First-principles data

When YSeO3F [P21/m] (+0.75% uniaxial strain along [100]) is calculated with r²SCAN, the longest Y–neighbour distance in the first coordination sphere is 2.398 Å and the mean transverse strain ε_trans is -0.164 %.